Computed values

Calculations on orthorhombic Sn₈PtCo (C222) with DFT-PBEsol yield a cell volume of 447.6 Å³ and a number of formula units Z of 2.